Task: estimate the ensemble Monte Carlo (on r2SCAN's valleys corrected by HSE06, with an input set by hand) result for BaCa2P2 (space group P-3m1) (bands: hse06, direction: fastest, kelvin: 600, field: 100, length: 50, screening: 0) (remark: with an input chosen by hand).
Answer: maximum drift velocity of electrons at 600 K 0.226 10⁷ cm/s, field at which electrons reach 90% of their maximum velocity at 600 K 17 kV/cm, fall of the electrons' velocity between the field of its maximum and twice that field at 600 K 5 %, drift velocity of electrons at 100 kV/cm and 600 K 0.21 10⁷ cm/s, mean energy of electrons at 100 kV/cm and 600 K 0.507 eV and mean velocity of electrons over their first 50 nm at 100 kV/cm and 600 K 0.53 10⁷ cm/s